First-principles data

| crystal | symmetry | functional | remark | result |
|---|---|---|---|---|
| Pb3ZnSnS5 | R3m | AM05 | - | cell volume V (hexagonal axes, 30 atoms) 711.0 Å³ |
| intermetallic Zn₇Cu | Fmmm, #69 | DFT-HSE06 | - | volume of the conventional unit cell (Z = 4) 466.2 Å³ |
| Ag2SeS3Ta2O14 | Pm | rev-vdW-DF2 | - | unit cell volume (Z = 1) 305.0 Å³ |
| Bi₄GeTe₇ | P-3m1, #164 | vdW-DF-cx | - | cell volume (12 atoms) 390.5 Å³ |
| lanthanum tantalum oxide (La₂Ta₂O₉) | C2/m, #12 | DFT-PBE | - | cell volume V 389.2 Å³; number of atoms in the cell 26 |
| niobium titanium oxide (NbTi₃O₈) | C2/m, #12 | DFT-PBEsol | - | unit cell volume (24 atoms) 255.9 Å³ |
| barium indium germanide (BaInGe) | P3m1, #156 | PET-OMAD-S (machine-learned potential) | - | unit cell volume 91.77 Å³; number of atoms in the cell 3 |
| copper magnesium indium selenide (Cu₂MgIn₂Se₅) | Cm, #8 | DFT-PBEsol | - | cell volume V (20 atoms) 490.2 Å³ |
| scandium carbodiimide | C2/m, #12 | r2SCAN+rVV10 | - | unit cell volume 269.1 Å³; number of atoms in the cell 22; volume per atom 12.23 Å³ |
| WTaAs₂Cl₂ | P-6m2, #187 | optB88-vdW | - | volume of the unit cell 117.3 Å³; number of atoms in the cell 6; volume per atom 19.54 Å³ |
| nickel monogermanide | P4/nmm, #129 | DFT-PBEsol | - | cell volume V (Z = 2) 51.21 Å³ |
| sodium titanium selenide (NaTiSe₄) | P2₁/c, #14 | DFT-r2SCAN | - | unit-cell volume 1193 Å³; number of atoms in the cell 48; volume per atom 24.86 Å³ |
| manganese chromium iodide (MnCrI₄) | P-1, #2 | r2SCAN+U | - | cell volume 215.8 Å³; number of formula units Z 1 |
| Zn₃MgS₂Te₂ | Pmm2, #25 | DFT-PBEsol | - | unit-cell volume 194.0 Å³; number of formula units Z 1 |
| barium calcium titanium oxide (BaCaTi₂O₆) | Amm2, #38 | DFT-r2SCAN | - | volume of the conventional unit cell (20 atoms) 254.4 Å³ |
| SiWO4 | Cmmm | SevenNet-0 (machine-learned potential) | - | cell volume 119.1 Å³; number of atoms in the cell 12; volume per atom 9.922 Å³ |
| aluminum gallium telluride (AlGaTe₃) | Cc, #9 | HSE12s | - | volume of the unit cell 647.3 Å³; number of atoms in the cell 20; volume per atom 32.36 Å³ |
| calcium zinc oxide (CaZn₂O₃) | P3m1, #156 | DFT-PBEsol | - | cell volume (Z = 1) 81.02 Å³; volume per atom 13.50 Å³ |
| copper thallium fluoride (CuTlF₄) | R-3m, #166 | SevenNet-0 (machine-learned potential) | - | unit-cell volume (hexagonal axes) 244.8 Å³; number of formula units Z 3 |
| gallium orthovanadate | I-4, #82 | DFT-r2SCAN | - | conventional cell volume (Z = 2) 232.6 Å³ |
| intermetallic LaPtAuIn | R3m, #160 | r2SCAN+SOC | - | unit cell volume (hexagonal axes, Z = 3) 278.0 Å³ |
| intermetallic VCo₂Sn | Fm-3m, #225 | PET-OMat-S (machine-learned potential) | - | conventional cell volume 217.7 Å³; number of atoms in the cell 16 |
| CdI2-type manganese diiodide | - | HSE06+D3 | D3 may have made this false | cell volume (Z = 1) 95.16 Å³ |
| intermetallic Mg₂Pt₉Pd | P4/mmm, #123 | DFT-HSE06 | - | unit cell volume 180.3 Å³; number of formula units Z 1 |